DFT results

Within HISS, rutile TiO2 (P42/mnm) is found to have a lowest zone-center optical phonon frequency (negative if imaginary) of 108.5 cm^-1.
ThRhSb (F-43m) (at 300 K) was studied in r²SCAN+rVV10, where its size of cubic forces relative to harmonic forces in per cent for classical thermal motion equals 14, its Γ_4ph as a percentage of Γ_total for heat-carrying phonons equals 12 and its percentage contribution of tunneling to thermal conductivity equals 2.
Within r²SCAN, ScIn₂ (Cmmm) is found to have a Bader partial charge averaged over Sc sites of 1.35 e and a Bader partial charge averaged over In sites of -0.68 e.
MoGeSi (P4/nmm) was studied in LDA, where its electronic density of states near the Fermi level (within about 0.4 eV) equals 0.150 states/eV per atom.
C₆H₁₀BaNiO₁₁ (Cc) was studied in r²SCAN+U+rVV10, where its effective electron mass at 19° to the c direction equals 18 m0, its me*[010] equals 34 m0 and its electron mass in a direction 19° away from the perpendicular to the b–c plane equals 36 m0.
ZnAlCrS₄ (Imma) was studied in r²SCAN, where its hull distance equals 0.0 meV per atom, its cohesive energy equals 4.05 eV/atom and its density equals 3.62 g/cm^3.
the C₆Te₂F₁₂ (011) surface (P2₁/c) was studied in r²SCAN, where its E_vac − E_VBM equals 6.38 eV.
SrB₂O₃F₂ (P31m) was studied in EV93, where its electron effective mass m* equals 0.57 m0.
A neutral tellurium vacancy in ordered Mg₀.₅Cd₀.₅Te (R3m) (site 3a at 0 0 0.88, Te-rich) was studied in r²SCAN+rVV10, where its unrelaxed E_form equals 3.98 eV and its Δμ_tot equals 0.0 μ_B.
Within HSE06, Ca₃Ta₃MoN₈ (R3̄m) is found to have a computed VBM–CBM gap of 0.00 eV.
Within r²SCAN+rVV10, the SrZnBi₂ (103) surface (I4/mmm) (terminated by half a plane of Bi, with Sr beneath) is found to have a work function Φ of 3.31 eV.
P6₃/mmc Ti₂AlC(0001) on top of P4mm PbTiO₃(100) was studied in r²SCAN+rVV10, where its minimum atom–atom distance between film and substrate equals 1.99 Å and its interfacial dipole equals 1.41 eV.
CeBrCl₂ (P2₁/m) was studied in r²SCAN+U, where its computed Eg (direct) equals 1.96 eV.
MnNi₆Pt₅ (Cmmm) was studied in r²SCAN, where its Mn 3d contribution to N(EF) in states per eV per Mn atom equals 0.24, its Ni 3d contribution to N(EF) in states per eV per Ni atom equals 1.28 and its Pt 5d contribution to N(EF) in states per eV per Pt atom equals 0.63.
Within r²SCAN, CsCuH₂F₈ (C2/m) is found to have an energy separation between the two highest valence bands of 0.04 eV.
CuP₂ (C2/c) was studied in r²SCAN, where its reflectivity at 450 nm equals 46 %, its reflectivity at 550 nm equals 44 %, its reflectivity at 633 nm equals 40 % and its reflectivity at 650 nm equals 39 %.
Within r²SCAN+U, MnPtGeO₆ (P3̄1c) (at 600 K) is found to have a size of cubic forces relative to harmonic forces in per cent for classical thermal motion of 17, a Γ_4ph as a percentage of Γ_total for heat-carrying phonons of 4 and a percentage contribution of tunneling to thermal conductivity of 10.
AgPb₂Br₅ (C2/c) was studied in r²SCAN (remark: without LO-TO splitting), where its maximum zone-center phonon frequency (no LO-TO splitting) equals 135 cm^-1.
Within r²SCAN, Ba₃In₂WO₉ (P3̄m1) is found to have a cell volume per atom of 14.5 A^3/atom.
Within r²SCAN, Fe₄CoPt₃ (I4/mmm) is found to have a bare plasma frequency ωpl of 5.88 eV, a r.m.s. Fermi speed of 4.54 ×10⁵ m/s, a product of electrical resistivity ρ and carrier mean free path λ of 8.83 ×10⁻¹⁶ Ω m², a lowest plasma frequency ωp of 5.51 eV, a largest principal value of ωp of 6.06 eV and a resistivity × MFP along the best axis of 7.52 ×10⁻¹⁶ Ω m².
Within r²SCAN, Rb₃B₆O₁₀Cl (R3m) is found to have a number of electrons in occupied 4p states per Rb atom of 6.0, a mean energy of the filled rubidium 4p states measured from the valence band edge of -8.18 eV, a number of electrons in occupied 2p states per B atom of 1.1, a mean energy of the filled boron 2p states measured from the valence band edge of -5.44 eV, a number of electrons in occupied 2p states per O atom of 4.9 and a mean energy of the filled oxygen 2p states measured from the valence band edge of -3.24 eV.
The (111) surface of PrO (Fm-3m) (ending in half a plane of Pr over O) was studied in r²SCAN, where its Δz of surface Pr (positive away from the slab center) equals -0.20 Å.
Within HSE06, Hf2PdIr (Fm-3m) (on the lattice of Hf2MnIr) (remark: doubtful) is found to have a mean carrier speed at the Fermi energy of 5.888 10⁵ m/s.
Within r²SCAN with spin–orbit coupling, Pd₂VSe₆ (C2/m) is found to have a magneto-crystalline anisotropy energy density K_MCA of 0.30 MJ/m³, a magneto-crystalline anisotropy energy E_MCA of 0.35 meV per magnetic atom and a spin magnetization of 0.10 T.
Na2CaHfH8 (I-4) was studied in r²SCAN, where its in-plane (ab) electron effective mass equals 0.71 m0 and its effective mass of electrons along the crystallographic c axis equals 2.2 m0.
BiNi₂ScO₆ (R3) was studied in r²SCAN+U, where its size of the spin moment per nickel atom with spin-orbit interaction included equals 1.67 μ_B.
1L-CH/1L-phosphorene was studied in HSE06 with r²SCAN's spin-orbit shift, where its computed energy gap of phosphorene equals 1.55 eV and its computed energy gap of CH equals 4.32 eV.
Within r²SCAN+U and HSE06, Mn2O(BO3) (P21/c) is found to have a strongest infrared line wavenumber of 1188 cm^-1, an integrated intensity of the strongest infrared absorption band of 1558 km/mol, a ΣI_IR of 5657 km/mol and a highest polar longitudinal optical phonon frequency of 1406 cm^-1.
the Ca₂MgNi₂ (100) surface (Immm) (8.3 Å film) was studied in vdW-DF-cx, where its work function Φ equals 3.19 eV.
Mg₂Co₅ZnB₂ (P4/mbm) was studied in r²SCAN, where its ΔHf equals -0.10 eV/atom.
Ru(NH₃)₄(HSO₃)₂ (P2₁/c) was studied in r²SCAN+rVV10, where its number of electrons in occupied 1s states per H atom equals 0.4, its mean energy of the filled hydrogen 1s states measured from the valence band edge equals -8.06 eV, its number of electrons in occupied 3p states per S atom equals 1.9 and its mean energy of the filled sulfur 3p states measured from the valence band edge equals -7.54 eV.
Within PET-OMat-S (machine-learned potential), InGaNBi (Pmn2₁) (on the lattice of InGaNSb) (remark: without LO-TO splitting) is found to have a maximum zone-center phonon frequency (no LO-TO splitting) of 524 cm^-1.